- ZB InP: DFT (PBEsol) volume of the unit cell (Z = 4) 202.6 Å³, volume per atom 25.33 Å³
- rhombohedral TiAl (R3̄m, no. 166): EAM (force field) unit-cell volume (hexagonal axes, Z = 3) 105.3 Å³
- tetragonal Ni₅CuAl₄ (P4/mmm, no. 123): PET-OMat-S (machine-learned potential) unit cell volume 118.5 Å³, number of atoms in the cell 10
- wurtzite ZnTe (P63mc): PET-OMAD-S (machine-learned potential) cell volume (4 atoms) 112.1 Å³, volume per atom 28.02 Å³
- orthorhombic TlCd₂GaTe₄ (Ama2, no. 40): r2SCAN meta-GGA volume of the conventional unit cell (Z = 4) 1112 Å³, volume per atom 34.75 Å³
- NdNb2Al4 (I4/mmm): PET-OMat-S (machine-learned potential) cell volume V (14 atoms) 268.2 Å³
- orthorhombic ZrMoO₄F₂ (Pmmm, no. 47): DFT (PBE) unit-cell volume 128.9 Å³, number of formula units Z 1
- Hf3ZrO8 (C2/m): DFT-LDA unit-cell volume 292.6 Å³, number of formula units Z 2
- monoclinic InIBr₂ (Cm, no. 8): r2SCAN+D3(BJ) unit-cell volume 556.1 Å³, number of formula units Z 4, volume per atom 34.75 Å³
- hexagonal RbAgS (P6₃/mmc, no. 194): SCAN conventional cell volume 160.6 Å³, number of formula units Z 2
- tetragonal CoNiAs (P4/nmm, no. 129): DFT (PBEsol) unit-cell volume 72.00 Å³, number of formula units Z 2, volume per atom 12.00 Å³
- tetragonal Cd₂FeSiO₅ (P4/nmm, no. 129): PBE+U conventional cell volume 230.2 Å³, number of atoms in the cell 18